Calculations on TiCoPtAl (Pmmm, no. 47) with MACE-MPA-0 (machine-learned potential) yield a cell volume V of 55.40 Å³, a number of atoms in the cell of 4 and a volume per atom of 13.85 Å³.
With PET-MAD-S 1.6 (machine-learned potential), we obtain for SrTaIr2Al (I-4m2, no. 119) a cell volume (10 atoms) of 202.5 Å³ and a volume per atom of 20.25 Å³.
With MACE-MPA-0 (machine-learned potential), we obtain for EuGe2-type BaSi2 a unit cell volume (Z = 1) of 77.06 Å³ and a volume per atom of 25.69 Å³.
Calculations on SOF2 (Pca2_1, no. 29) with rVV10 yield a unit cell volume of 261.5 Å³ and a number of formula units Z of 4.
With DFT (r2SCAN), we obtain for InNbO4 (P2/c) a volume of the unit cell of 145.5 Å³ and a number of formula units Z of 2.
With DFT (r2SCAN), we obtain for delafossite PdCoO2 (R-3m, no. 166) a unit cell volume (hexagonal axes) of 122.8 Å³ and a number of formula units Z of 3.
With PET-OMat-S (machine-learned potential), we obtain for Zr3Ti3Sn2P (P-62m, no. 189) a unit cell volume of 175.6 Å³, a number of atoms in the cell of 9 and a volume per atom of 19.51 Å³.
Calculations on Sr5Ga2Sn5 (C2/m) with DFT (r2SCAN) yield a conventional cell volume (24 atoms) of 774.7 Å³.
With DFT (r2SCAN), we obtain for BaTi4Cu2 (P4/mmm, no. 123) a cell volume V of 1702 Å³ and a number of formula units Z of 11.
Calculations on alpha-GaGeTe with r2SCAN+rVV10 yield a unit-cell volume (hexagonal axes) of 498.2 Å³ and a number of formula units Z of 6.
Calculations on CaSc3O5 (Cmcm, no. 63) with DFT (r2SCAN) yield a unit cell volume of 423.4 Å³ and a number of formula units Z of 4.
With DFT (r2SCAN), we obtain for cubic Na3SbSe4 (I-43m, no. 217) a unit-cell volume of 421.4 Å³, a number of atoms in the cell of 16 and a volume per atom of 26.34 Å³.
Calculations on Mg2Ir5AlB2 (P4/mbm, no. 127) with DFT (r2SCAN) yield a unit cell volume of 257.2 Å³ and a number of formula units Z of 2.
With DFT (r2SCAN), we obtain for ScZrPd14 (P4/mmm, no. 123) a unit cell volume (Z = 1) of 246.9 Å³.
With DFT (r2SCAN), we obtain for Zr2(PO4)2(SeO4) (Cc, no. 9) a cell volume V (68 atoms) of 1076 Å³ and a volume per atom of 15.83 Å³.
With r2SCAN+SOC, we obtain for Zn3SiGe2P6 (C2, no. 5) a cell volume (24 atoms) of 468.4 Å³.
Calculations on MnBr2 (P-3m1, no. 164) with r2SCAN+U yield a unit cell volume of 85.56 Å³ and a number of atoms in the cell of 3.
With DFT (PBE), we obtain for TaNb2MoC3 (R3m, no. 160) a cell volume (hexagonal axes) of 255.7 Å³, a number of atoms in the cell of 21 and a volume per atom of 12.18 Å³.
Calculations on WMo6 (C2/m, no. 12) with PET-OMAD-S (machine-learned potential) yield a cell volume of 215.5 Å³ and a number of formula units Z of 2.
With hybrid DFT (HSE06), we obtain for Ca2MgS3 (Immm, no. 71) a unit cell volume (Z = 2) of 255.4 Å³.
With DFT (PBE), we obtain for Ti5Pd3Si8 (Pm, no. 6) a conventional cell volume (16 atoms) of 240.4 Å³.
With DFT (r2SCAN), we obtain for Na3SiH7 (C2/m, no. 12) a unit-cell volume (22 atoms) of 239.4 Å³.
With DFT (r2SCAN), we obtain for Ti2RuAl (P4/mmm, no. 123) a volume of the conventional unit cell (Z = 1) of 60.53 Å³.
With rVV10, we obtain for InSbSe4 (P2/m) a volume of the unit cell (6 atoms) of 156.9 Å³ and a volume per atom of 26.14 Å³.